Computed values

At the HSE level, substitutional lithium on the mercury site in tetragonal MgHgSn2As4 (I-4, tetragonal) shows an acceptor ionization energy (0/-) of 0.01 eV and a (0/-) charge transition level below the CBM of 0.44 eV. At the HSE level, W on Ta's site in Sr3Ta6Si4O26 (P-62m) (remark: further charges may be stable) shows a (+/0) charge transition level above the VBM of 3.63 eV, a donor ionization energy (+/0) of 1.08 eV, an acceptor ionization energy (0/-) of 4.30 eV and a (0/-) charge transition level below the CBM of 0.41 eV. According to HSE, substitutional niobium on the zirconium site in scheelite zirconium germanate has a (+/0) charge transition level above the VBM of 3.38 eV and a donor ionization energy (+/0) of 2.40 eV. According to HSE, substitutional fluorine on the oxygen site in monoclinic NH4Y(C2O4)(SO4)·H2O (P2_1/c, monoclinic) (crystallographic site 4e, x/a = 0.18, y/b = 0.08, z/c = 0.95) has a (+/0) charge transition level above the VBM of 3.72 eV, a donor ionization energy (+/0) of 1.51 eV, an acceptor ionization energy (0/-) of 4.11 eV and a (0/-) charge transition level below the CBM of 1.12 eV.